Compound  Space group  Theory  Conventional cell volume [Å³]  Number of atoms in the cell  Volume per atom [Å³]
tetragonal BaCaAs  I4/mmm, tetragonal  GGA-PBE  396.3  12  33.03